First-principles data

1. Ba5Sb3 (P6_3/mcm): r²SCAN+rVV10 Ba phonon band center 70 1/cm, Sb phonon band center 85 1/cm
2. CoCr2Sc (P4mm): r2SCAN maximum magnetic moment on an individual atom 3.08 μB, Js 0.00 T, spin polarization ratio at the Fermi energy (absolute value) 0.00 %
3. MgAgSr2 (P4/mmm), in the Sr2AgZn lattice: r2SCAN (remark: doubtful) mean Fermi velocity ⟨vF⟩ 4.357 10⁵ m/s
4. GaRh3LaB (Cmcm): r2SCAN electric field gradient (EFG) Vzz at lanthanum nuclei 3.81 ×10²¹ V/m², La-site field-gradient asymmetry parameter 0.40, absolute value of the nuclear quadrupole coupling constant of lanthanum 19.0 MHz, frequency of the uppermost La NQR line 4.00 MHz, electric field gradient (EFG) Vzz at gallium nuclei -9.23 ×10²¹ V/m², Ga-site field-gradient asymmetry parameter 0.05
5. AlGaMn (P4_2/mmc): SevenNet-l3i5 (machine-learned potential) (remark: without LO-TO splitting) highest Γ-point phonon frequency 359 1/cm
6. Ga3Sr8N8 (C2/m): r2SCAN elastic tensor component C46 0.4 GPa
7. BiBeLi (P6_3mc): PET-OMAD-S+D3(BJ) (machine-learned potential) lowest q = 0 optical phonon frequency ν_opt (minus sign if imaginary) 71.64 1/cm, average lattice thermal conductivity at 300 K 11.14 W/(m K), κL (⊥ c, 300 K) 9.082 W/(m K), c-axis κ_lat at 300 K 15.26 W/(m K), directionally averaged lattice thermal conductivity at 300 K without isotope scattering 11.18 W/(m K)
8. MgCd4S2Te3 (R3m): r2SCAN lowest q = 0 optical phonon frequency ν_opt (minus sign if imaginary) 22.32 1/cm